First-principles data

Crystal	System	Functional	Remark	σ of the vertical level E − E_V over sites, q = +1 → 0 [eV]	σ of the vertical level E − E_V over sites, q = 0 → -1 [eV]
glassy HfO2	interstitial chlorine atom (Cl_{i})	HSE06	this method missed its lab check; a learned potential made the glass	0.13	0.31